Calculated properties

| Formula | Symmetry | Case | Functional | Remark | Result |
|---|---|---|---|---|---|
| CuHg2GaTe4 | #82 | - | DFT-HSE06 | - | theoretical minimum direct band gap 0.61 eV; bandgap calculated with spin–orbit coupling (SOC) 0.34 eV; theoretical direct gap E_g,dir with spin-orbit coupling included 0.34 eV |
| Sr2ZnSbAs | Cmc21 | - | r2SCAN+rVV10 | - | As 4s orbital occupancy per atom 1.8; mean energy of the filled arsenic 4s states measured from the valence band edge -10.28 eV; As 4p orbital occupancy per atom 4.9; mean energy of the filled arsenic 4p states measured from the valence band edge -1.88 eV |
| FrCuPaS3 | #63 | - | r2SCAN+rVV10 | - | volume per atom 27.2 A^3/atom |
| Y2PdIn8 | #123 | - | DFT-r2SCAN | - | shortest Pd–In bond length 2.78 Å; nearest-neighbour In–In distance 3.03 Å; shortest Y–In bond length 3.23 Å |
| BaPt2Bi2 | #139 | - | r2SCAN+rVV10 | - | Bi 6p orbital occupancy per atom 3.4; centroid of the occupied Bi 6p PDOS (E_F = 0) -3.37 eV |
| Y2Pd9Te | #123 | Bi replacing Y, site fraction 1/4 | HISS | - | mean density of states in a window of roughly ±0.4 eV centred on E_F 0.319 states/eV per atom |
| SrZnNiF6 | #163 | - | r2SCAN+U | - | dE_g/dP 29.0 meV/GPa; theoretical band gap volume deformation potential -2.20 eV; log-log slope of magnetic moment versus volume -0.01; bulk modulus of elasticity 75.8 GPa |
| AuAlGeSe4 | I-4 | - | DFT-r2SCAN | - | theoretical minimum direct band gap 1.31 eV |
| ScPd2In3 | #26 | - | DFT-r2SCAN | - | incompressibility 98 GPa |
| TiTa8Sn | #160 | - | DFT-r2SCAN | - | volume per atom 18.2 A^3/atom |
| Pt2InBi | #187 | - | DFT-r2SCAN | - | Pt 5d partial density of states at the Fermi level per eV per Pt atom 0.26; In 5s partial density of states at the Fermi level per eV per In atom 0.068; In 5p partial density of states at the Fermi level per eV per In atom 0.30; Bi 6s partial density of states at the Fermi level per eV per Bi atom 0.065; Bi 6p partial density of states at the Fermi level per eV per Bi atom 0.50 |
| MgSn2I6 | C2/m | on the lattice of MgGe2I6 | MS-PBEl | - | theoretical E_gap 1.97 eV |
| In6WO12 | #148 | vacancy on the O sublattice, 18f site at (0.02, 0.18, 0.88) | DD-RSH-CAM | further charges may be stable | zero-phonon energy for hole capture at a centre of charge +1 3.96 eV; Franck–Condon relaxation energy on hole trapping by the +1 charge state 1.21 eV; mean phonon energy of the q → q + 1 hole-capture transition with q = +1 75 meV; Huang–Rhys factor (lower bound) for hole capture in the +1 charge state 16.1; classical activation energy for non-radiative capture of a hole by the defect with charge +1 1.58 eV; vertical emission energy for radiative hole capture by the +1 state 2.76 eV |
| LiSr3SbO6 | #167 | - | r2SCAN shifted to the HSE06 gap | - | photon energy at which the direct absorption coefficient reaches 1 μm⁻¹ 5.57 eV; theoretical energy difference ΔE (absorption onset minus band gap) 0.51 eV; photon energy at which the direct absorption coefficient reaches 10 μm⁻¹ 6.22 eV; α at 589 nm (direct transitions only) 0.00 per μm; maximum theoretical PV efficiency for a 0.5-micrometer-thick absorber (direct absorption only) 0.0 % |
| LaNpO2I2 | #99 | - | r2SCAN+rVV10 | - | effective hole mass parallel to the ab plane 18 m₀ |
| BiRuO4 | P21/c | - | DFT-r2SCAN | - | antiferromagnetic ordering temperature 262 K; mean-field ordering temperature 410 K; Weiss temperature θ_W -480 K; magnon bandwidth 104 meV; maximum magnon velocity 47 km/s |